{"compound": "(H3O)SO3F", "space_group": "Pnma", "method": "r2SCAN+rVV10", "number of 1s electrons per hydrogen atom in filled states": 0.4, "H 1s-band center vs. VBM (occupied states) [eV]": -8.23, "number of 3p electrons per sulfur atom in filled states": 1.3, "S 3p-band center vs. VBM (occupied states) [eV]": -6.03, "number of 2p electrons per oxygen atom in filled states": 4.9, "O 2p-band center vs. VBM (occupied states) [eV]": -3.31}
{"compound": "Ti2IrPdCu2Al2", "space_group": "P-4m2", "method": "r2SCAN", "number of 3d electrons per copper atom in filled states": 9.7, "mean energy of the filled copper 3d states measured from the Fermi level [eV]": -3.46, "number of 3p electrons per aluminum atom in filled states": 2.7, "mean energy of the filled aluminum 3p states measured from the Fermi level [eV]": -3.55}
{"compound": "SrSe2F10", "space_group": "C2/c", "method": "r2SCAN+rVV10", "number of 4p electrons per selenium atom in filled states": 1.7, "Se 4p-band center vs. VBM (occupied states) [eV]": -5.43, "number of 2p electrons per fluorine atom in filled states": 5.5, "F 2p-band center vs. VBM (occupied states) [eV]": -2.85}
{"compound": "Ba3Gd2O5Br2", "space_group": "I4/mmm", "method": "r2SCAN", "number of 5p electrons per barium atom in filled states": 5.9, "Ba 5p-band center vs. VBM (occupied states) [eV]": -11.64, "number of 5d electrons per gadolinium atom in filled states": 1.4, "Gd 5d-band center vs. VBM (occupied states) [eV]": -2.10, "number of 4f electrons per gadolinium atom in filled states": 7.1, "Gd 4f-band center vs. VBM (occupied states) [eV]": -1.81}
{"compound": "La8IrGe2", "space_group": "C2/m", "method": "r2SCAN", "number of 4s electrons per germanium atom in filled states": 1.4, "mean energy of the filled germanium 4s states measured from the Fermi level [eV]": -7.91, "number of 4p electrons per germanium atom in filled states": 2.9, "mean energy of the filled germanium 4p states measured from the Fermi level [eV]": -1.81}
{"compound": "Ca4Pd3Ga", "space_group": "Pmm2", "method": "r2SCAN", "number of 4d electrons per palladium atom in filled states": 9.6, "mean energy of the filled palladium 4d states measured from the Fermi level [eV]": -2.82, "number of 4s electrons per gallium atom in filled states": 1.6, "mean energy of the filled gallium 4s states measured from the Fermi level [eV]": -6.16, "number of 4p electrons per gallium atom in filled states": 2.8, "mean energy of the filled gallium 4p states measured from the Fermi level [eV]": -1.88}
{"compound": "C8H12BiCu2I5N4", "space_group": "P-1", "method": "r2SCAN+rVV10", "number of 6s electrons per bismuth atom in filled states": 2.0, "Bi 6s-band center vs. VBM (occupied states) [eV]": -10.80, "number of 6p electrons per bismuth atom in filled states": 2.0, "Bi 6p-band center vs. VBM (occupied states) [eV]": -3.68, "number of 3d electrons per copper atom in filled states": 9.7, "Cu 3d-band center vs. VBM (occupied states) [eV]": -0.81}
{"compound": "BaAuGa2Ge", "space_group": "I-4m2", "method": "r2SCAN", "number of 4p electrons per gallium atom in filled states": 2.4, "mean energy of the filled gallium 4p states measured from the Fermi level [eV]": -3.19, "number of 4s electrons per germanium atom in filled states": 1.5, "mean energy of the filled germanium 4s states measured from the Fermi level [eV]": -8.15, "number of 4p electrons per germanium atom in filled states": 2.9, "mean energy of the filled germanium 4p states measured from the Fermi level [eV]": -3.21}
{"compound": "NaPH", "space_group": "P1", "method": "r2SCAN", "number of 3p electrons per phosphorus atom in filled states": 3.9, "P 3p-band center vs. VBM (occupied states) [eV]": -2.26, "number of 1s electrons per hydrogen atom in filled states": 1.0, "H 1s-band center vs. VBM (occupied states) [eV]": -6.32}
{"compound": "CaTiO3 (calcium titanium trioxide)", "space_group": "Imma", "method": "r2SCAN", "number of 3d electrons per titanium atom in filled states": 2.0, "Ti 3d-band center vs. VBM (occupied states) [eV]": -3.23, "number of 2p electrons per oxygen atom in filled states": 5.1, "O 2p-band center vs. VBM (occupied states) [eV]": -2.15}
{"compound": "Ba2ZnN", "space_group": "Pnma", "method": "r2SCAN+rVV10", "number of 5p electrons per barium atom in filled states": 6.0, "mean energy of the filled barium 5p states measured from the Fermi level [eV]": -13.73, "number of 3d electrons per zinc atom in filled states": 10, "mean energy of the filled zinc 3d states measured from the Fermi level [eV]": -7.01, "number of 2p electrons per nitrogen atom in filled states": 4.7, "mean energy of the filled nitrogen 2p states measured from the Fermi level [eV]": -2.01}
{"compound": "Ca2PdAuAs2", "space_group": "P-6m2", "method": "r2SCAN", "number of 4d electrons per palladium atom in filled states": 9.5, "mean energy of the filled palladium 4d states measured from the Fermi level [eV]": -2.78, "number of 5d electrons per gold atom in filled states": 9.7, "mean energy of the filled gold 5d states measured from the Fermi level [eV]": -4.96, "number of 4s electrons per arsenic atom in filled states": 1.7, "mean energy of the filled arsenic 4s states measured from the Fermi level [eV]": -11.00}
{"compound": "HoCuSb2", "space_group": "P4/nmm", "method": "r2SCAN", "number of 5p electrons per antimony atom in filled states": 3.6, "mean energy of the filled antimony 5p states measured from the Fermi level [eV]": -3.31}
{"compound": "ZrTi3Nb", "space_group": "C2/m", "method": "r2SCAN", "number of 4d electrons per zirconium atom in filled states": 3.2, "mean energy of the filled zirconium 4d states measured from the Fermi level [eV]": -1.38, "number of 3d electrons per titanium atom in filled states": 2.9, "mean energy of the filled titanium 3d states measured from the Fermi level [eV]": -1.19, "number of 4d electrons per niobium atom in filled states": 4.5, "mean energy of the filled niobium 4d states measured from the Fermi level [eV]": -1.59}
{"compound": "Ca2Cu4Al5", "space_group": "Fmmm", "method": "r2SCAN", "number of 3d electrons per copper atom in filled states": 9.7, "mean energy of the filled copper 3d states measured from the Fermi level [eV]": -3.60, "number of 3p electrons per aluminum atom in filled states": 2.7, "mean energy of the filled aluminum 3p states measured from the Fermi level [eV]": -3.10}
{"compound": "Cs3Ca2PaSe6", "space_group": "C2/m", "method": "r2SCAN+rVV10", "number of 5p electrons per cesium atom in filled states": 6.0, "Cs 5p-band center vs. VBM (occupied states) [eV]": -7.93, "number of 6d electrons per protactinium atom in filled states": 2.8, "number of 5f electrons per protactinium atom in filled states": 1.7, "Pa 5f-band center vs. VBM (occupied states) [eV]": -0.56, "number of 4p electrons per selenium atom in filled states": 5.0}
{"compound": "Pt2ZrIn", "space_group": "P63/mmc", "method": "r2SCAN", "number of 5p electrons per indium atom in filled states": 2.3, "mean energy of the filled indium 5p states measured from the Fermi level [eV]": -3.46}
{"compound": "Sc4PdAgZn2", "space_group": "R-3m", "method": "r2SCAN", "number of 3d electrons per zinc atom in filled states": 9.9, "mean energy of the filled zinc 3d states measured from the Fermi level [eV]": -7.32}
{"compound": "CoRh4Ir4", "space_group": "I4/mmm", "method": "r2SCAN", "number of 3d electrons per cobalt atom in filled states": 7.6, "mean energy of the filled cobalt 3d states measured from the Fermi level [eV]": -2.65, "number of 4d electrons per rhodium atom in filled states": 8.2, "mean energy of the filled rhodium 4d states measured from the Fermi level [eV]": -3.19, "number of 5d electrons per iridium atom in filled states": 7.8, "mean energy of the filled iridium 5d states measured from the Fermi level [eV]": -3.85}
{"compound": "Pd12Pt3In", "space_group": "P4/mmm", "method": "r2SCAN", "number of 5p electrons per indium atom in filled states": 1.9, "mean energy of the filled indium 5p states measured from the Fermi level [eV]": -3.73}
{"compound": "HfZrRhPd", "space_group": "F-43m", "method": "r2SCAN", "number of 4d electrons per palladium atom in filled states": 9.2, "mean energy of the filled palladium 4d states measured from the Fermi level [eV]": -4.09}
{"compound": "Ba4Nb2TeO12", "space_group": "R3m", "method": "r2SCAN", "number of 5p electrons per tellurium atom in filled states": 1.3, "Te 5p-band center vs. VBM (occupied states) [eV]": -4.88, "number of 2p electrons per oxygen atom in filled states": 5.1, "O 2p-band center vs. VBM (occupied states) [eV]": -1.90}
{"compound": "Nb2O3 (diniobium trioxide)", "space_group": "R-3", "method": "r2SCAN", "number of 4d electrons per niobium atom in filled states": 3.2, "Nb 4d-band center vs. VBM (occupied states) [eV]": -4.48, "number of 2p electrons per oxygen atom in filled states": 4.9, "O 2p-band center vs. VBM (occupied states) [eV]": -6.43}
{"compound": "SrCa2Si6", "space_group": "C2/m", "method": "r2SCAN", "number of 3p electrons per silicon atom in filled states": 3.2, "mean energy of the filled silicon 3p states measured from the Fermi level [eV]": -3.80}
{"compound": "NbVSe5", "space_group": "P21/m", "method": "r2SCAN+rVV10", "number of 4d electrons per niobium atom in filled states": 4.0, "number of 3d electrons per vanadium atom in filled states": 3.8, "mean energy of the filled vanadium 3d states measured from the Fermi level [eV]": -2.14, "number of 4p electrons per selenium atom in filled states": 4.3, "mean energy of the filled selenium 4p states measured from the Fermi level [eV]": -3.60}
{"compound": "Ta2NbC3", "space_group": "Immm", "method": "r2SCAN", "number of 5d electrons per tantalum atom in filled states": 3.7, "number of 4d electrons per niobium atom in filled states": 3.9, "number of 2p electrons per carbon atom in filled states": 3.4, "mean energy of the filled carbon 2p states measured from the Fermi level [eV]": -4.85}
{"compound": "MnCl4 (manganese(IV) chloride)", "space_group": "P2/c", "method": "r2SCAN+U+rVV10", "number of 3d electrons per manganese atom in filled states": 5.1, "Mn 3d-band center vs. VBM (occupied states) [eV]": -4.05, "number of 3p electrons per chlorine atom in filled states": 5.3, "Cl 3p-band center vs. VBM (occupied states) [eV]": -2.11}
{"compound": "LaZnAsN", "space_group": "R3m", "method": "r2SCAN", "number of 4s electrons per arsenic atom in filled states": 1.8, "mean energy of the filled arsenic 4s states measured from the Fermi level [eV]": -10.17, "number of 4p electrons per arsenic atom in filled states": 4.0, "mean energy of the filled arsenic 4p states measured from the Fermi level [eV]": -1.76, "number of 2p electrons per nitrogen atom in filled states": 4.1, "mean energy of the filled nitrogen 2p states measured from the Fermi level [eV]": -1.58}
{"compound": "Ti10Ge6C", "space_group": "P-31m", "method": "r2SCAN", "number of 3d electrons per titanium atom in filled states": 2.9, "mean energy of the filled titanium 3d states measured from the Fermi level [eV]": -1.74, "number of 4s electrons per germanium atom in filled states": 1.4, "mean energy of the filled germanium 4s states measured from the Fermi level [eV]": -9.11, "number of 4p electrons per germanium atom in filled states": 3.2, "mean energy of the filled germanium 4p states measured from the Fermi level [eV]": -3.06}
{"compound": "Sc5Ir6In", "space_group": "Immm", "method": "r2SCAN", "number of 5p electrons per indium atom in filled states": 2.4, "mean energy of the filled indium 5p states measured from the Fermi level [eV]": -4.13}
{"compound": "CsCl-type SmTl", "method": "r2SCAN", "number of 5d electrons per samarium atom in filled states": 2.1, "mean energy of the filled samarium 5d states measured from the Fermi level [eV]": -1.86, "number of 6s electrons per thallium atom in filled states": 1.3, "mean energy of the filled thallium 6s states measured from the Fermi level [eV]": -6.89, "number of 6p electrons per thallium atom in filled states": 2.1, "mean energy of the filled thallium 6p states measured from the Fermi level [eV]": -1.78}
{"compound": "Ni3IrB2", "space_group": "C2/m", "method": "r2SCAN", "number of 3d electrons per nickel atom in filled states": 8.8, "mean energy of the filled nickel 3d states measured from the Fermi level [eV]": -2.31, "number of 5d electrons per iridium atom in filled states": 7.9, "mean energy of the filled iridium 5d states measured from the Fermi level [eV]": -3.87, "number of 2p electrons per boron atom in filled states": 2.6, "mean energy of the filled boron 2p states measured from the Fermi level [eV]": -4.91}